NdO6RuSr2 in Fm-3m; SevenNet-l3i5 (machine-learned potential); volume of the unit cell 610.4 Å³; number of formula units Z 4
Br5FrNa4 in Immm; PBEsol; volume of the unit cell (Z = 2) 630.7 Å³; volume per atom 31.54 Å³
AlPSe4 in I-4; PBEsol; unit-cell volume 305.2 Å³; number of formula units Z 2
Bi2O7Ru2 pyrochlore; r2SCAN; unit cell volume (Z = 8) 1104 Å³; volume per atom 12.54 Å³
MgS in F-43m; PET-OMat-S+D3(BJ) (machine-learned potential); unit cell volume (8 atoms) 178.0 Å³; volume per atom 22.25 Å³
CrInMgS4 in Imma; r2SCAN; volume of the conventional unit cell (Z = 4) 578.5 Å³
Janus SSeSn; r2SCAN+D3(BJ); cell volume V 73.49 Å³; number of formula units Z 1
ScTiAg4Al2 in P4/mmm; r2SCAN; volume of the unit cell 136.0 Å³; number of atoms in the cell 8
2H-BaMnO3 in P63/mmc; PET-OMat-S (machine-learned potential); unit-cell volume (10 atoms) 144.1 Å³; volume per atom 14.41 Å³
MoSi in P4/nmm; PET-OMAD-S (machine-learned potential); unit cell volume (4 atoms) 55.04 Å³
Al2Si2Sr in P-3m1; rSCAN; volume of the unit cell 112.6 Å³; number of formula units Z 1; volume per atom 22.53 Å³
Cr4O9P2 in P21/c; r2SCAN+U; cell volume V (Z = 4) 694.2 Å³
Ag2Sn2Sr in Pmmn; r2SCAN; conventional cell volume 255.1 Å³; number of atoms in the cell 10
O6TaTi2 in P-421m; r2SCAN+U; cell volume 199.4 Å³; number of formula units Z 2; volume per atom 11.08 Å³
Cl2Cs2F2Pb in I4/mmm; r2SCAN; unit cell volume 417.7 Å³; number of atoms in the cell 14
Fe3O4 in Pmma; PBE+U; unit-cell volume 159.0 Å³; number of formula units Z 2